DFT results

MACE-MPA-0 (machine-learned potential) predicts that CaCSe3 in R-3c (remark: doubtful: it relaxed to a cell whose proportions differ from the given one's by over 8%) has an E_f of -0.4 eV atom⁻¹.
HSE predicts that Li7Sn3Te3I7 in P4/mmm, no. 123 has a computed Eg (direct) of 0.51 eV.
CHGNet 0.3.0 (machine-learned potential) predicts that hcp Ag in P63/mmc (remark: without LO-TO splitting) has a highest Γ-point phonon frequency of 122 1/cm.
DD-r2SCANH gives potassium dawsonite (KAl(CO3)(OH)2) an Eg^dir − Eg (DD-r2SCANH) of 0.00 eV.
r²SCAN predicts that Cs2ReI6 in Fm-3m, no. 225 has a largest atomic magnetic moment of 2.15 μ_B, a saturation magnetization of 0.00 T and a min(E_non-FM) − EFM of -11 meV per magnetic atom.
GGA-PBE gives Cs7Au3Sn4 in P-43m, no. 215 a crystal density of 4.27 g/cm³ and a cohesive energy Ec of 2.12 eV atom⁻¹.
PBEsol, at 300 K with vibrations gives InGe3Si6 in I-4m2, no. 119 an atomic volume at 300 K with phonon contributions (PBEsol) of 22.04 Å³/atom.
r2SCAN+rVV10 predicts that yttrium oxide bromide (YOBr) in P4/nmm, no. 129 has an E_f of -3.3 eV atom⁻¹.
As measured, unstrained C (diamond, Fd-3m) has a highest zone-centre phonon of 1332 cm⁻¹ (single crystal, T2g, Raman). GGA-PBEsol gives carbon (C) in Fd-3m, no. 227 ((001) plane strained biaxially by -1.6%) (remark: without LO-TO splitting) a highest Γ-point phonon frequency of 1351 1/cm.
rev-vdW-DF2 predicts that PdTeI in P42/mmc has a crystal density of 6.22 g/cm³, a formation energy with respect to competing phases of 356 meV atom⁻¹ and an electronic density of states at the Fermi level N(EF) of 0.55 per eV per atom.
r²SCAN gives LiScCu2Al4 in I4/mmm a crystal density of 3.90 g/cm³, a formation energy with respect to competing phases of 90 meV atom⁻¹, a cohesive energy Ec of 3.76 eV atom⁻¹ and an electronic density of states at the Fermi level N(EF) of 0.29 per eV per atom.
HSE gives CsAs4O6Br in P6/mmm, no. 191 a computed energy band gap of 4.3 eV.
GGA-PBEsol gives a (100) film of LiBeAs (about 9 Å thick (on the ordered crystal's own axes), with In for the outermost Li) a density of states within about 0.2 eV of the Fermi energy of 0.174 states/eV per atom.
HSE gives Cs2BaF4 in I-42d, no. 122 a net magnetization of 0.0 Bohr magnetons per atom.
r²SCAN gives hexagonal vanadium diboride (+0.75% [11-20] uniaxial strain) a lowest optical phonon frequency at Γ (imaginary shown as negative) of 470.1 1/cm, a λe-ph of 0.322 and a conduction-electron mean free path at 300 K of 9.321 nm.
r²SCAN predicts that BaHf4S8 in R3m, no. 160 has a transport spin polarisation Pt (negative for minority spin) of 0.0 %, a largest principal plasma frequency of 3.56 eV, a ρ0λ of 30.2 10⁻¹⁶ Ω m², a resistivity × electron MFP, best axis of 20.3 10⁻¹⁶ Ω m² and a root-mean-square Fermi speed ⟨v_F²⟩^(1/2) of 5.04 10⁵ m/s.